Calculated properties

According to revPBE, willemite-II Si3N4 has a volume of the conventional unit cell of 277.5 Å³ and a number of atoms in the cell of 28. According to r²SCAN, intermetallic TiAg2Al (P4/mmm, tetragonal) has a volume of the conventional unit cell (Z = 1) of 66.49 Å³ and a volume per atom of 16.62 Å³. According to r²SCAN, iridium germanide (IrGe) (Pnma, orthorhombic) has a volume of the conventional unit cell of 125.2 Å³ and a number of formula units Z of 4. According to r²SCAN, FeSbTe (P21/c, monoclinic) has a volume of the conventional unit cell (Z = 4) of 256.3 Å³ and a volume per atom of 21.36 Å³. At the HSE06 level, AgBS2 (C2/m, monoclinic) shows a volume of the conventional unit cell of 291.0 Å³ and a number of atoms in the cell of 16. At the r²SCAN level, zinc beryllium telluride (ZnBeTe2) (I-42d, tetragonal) shows a volume of the conventional unit cell of 407.4 Å³ and a number of atoms in the cell of 16. According to GFN1-xTB (tight binding), intermetallic Pt8Al (I4/mmm, tetragonal) has a volume of the conventional unit cell (Z = 2) of 296.9 Å³ and a volume per atom of 16.49 Å³. According to PBEsol, RaCa2Sb2 (P-3m1) has a volume of the conventional unit cell (Z = 1) of 195.2 Å³. According to r²SCAN, Mg2Al7 (P-31m) has a volume of the conventional unit cell of 155.5 Å³, a number of formula units Z of 1 and a volume per atom of 17.28 Å³. According to r2SCAN+U, europium americium molybdenum oxide (Eu2AmMoO6) (P-1, triclinic) has a volume of the conventional unit cell of 142.4 Å³ and a number of formula units Z of 1. According to r²SCAN, BaHfAs2O8 (C2/m) has a volume of the conventional unit cell of 381.3 Å³, a number of formula units Z of 2 and a volume per atom of 15.89 Å³. According to r²SCAN, intermetallic MnAu7 (I4/mmm, tetragonal) has a volume of the conventional unit cell (16 atoms) of 277.5 Å³.